Computed values

Calculations on a neutral hafnium-site vacancy (V<sub>Hf</sub>) in ordered Hf<sub>0.5</sub>Zr<sub>0.5</sub>N in #129 (32 atoms/cell) with PBEsol yield a DOS near E<sub>F</sub> (about ±0.4 eV) of 0.269 states/eV per atom.
With r2SCAN, we obtain for Mn1 Si1 Tb1 in #129 (remark: 4f moments left out) a total magnetic moment per atom of 0.00 μB per atom.
Calculations on rock-salt magnesium sulfide with HSE06 yield a computed E<sub>g</sub> of 3.82 eV.
Calculations on Al1 Mo2 O6 V1 in #155 with r2SCAN yield a mass density of 6.03 g cm⁻³, an E<sub>compound</sub> − E<sub>competing</sub> phases of 53 meV per atom and a cohesion energy of 6.04 eV/atom.
With r²SCAN+rVV10, we obtain for As1 N3 O4 Y2 in #2 a computed E<sub>g</sub> of 3.25 eV.
Calculations on Ba1 Ca1 Cu1 Hg1 O4 in #99 with r2SCAN yield a highest magnetic moment on any atom of 0.48 μ_B, a magnetization of 0.00 T and an E(lowest non-FM order) − E(FM) of -57 meV per magnetic atom.
With HSE06+D3, we obtain for Au1 Cu1 S1 in #67 a total magnetic moment per atom of 0.00 μB per atom.
Calculations on Co1 Rb2 Se2 in #72 with r2SCAN yield a mass density of 4.05 g cm⁻³, an E<sub>compound</sub> − E<sub>competing</sub> phases of -51 meV per atom and a cohesion energy of 3.25 eV/atom.